Computed values

When Mg on Al's site in CuAu-ordered GaAlN2 (space group P-4m2) (in the growth that favours it most) is calculated with r2SCAN with HSE06 band edges (remark: further charges may be stable), the formation energy (charge 0, Fermi level at VBM) is 2.21 eV and the formation energy (charge -1, Fermi level at VBM) is 3.01 eV.

We ran r²SCAN on Sr2Ir12Si7 (space group P-3) and found that its mean Bader atomic volume of strontium is 15.3 Å3, its mean Bader atomic volume of iridium is 19.1 Å3 and its mean Bader atomic volume of silicon is 9.0 Å3.

We ran r²SCAN on the copper technetium oxide CuTcO4 (space group I-4, No. 82) and found that its density is 3.03 g/cm^3, its formation energy with respect to competing phases is 36 meV atom⁻¹ and its cohesive energy per atom is 4.84 eV atom⁻¹.

We ran HSE on the (10-11) facet of rubidium niobium vanadium chloride Rb2Nb6VCl18 (space group R-3, No. 148) (top layer Cl, then V, from the bulk band edges) and found that its surface ionization potential (IP) is 5.67 eV.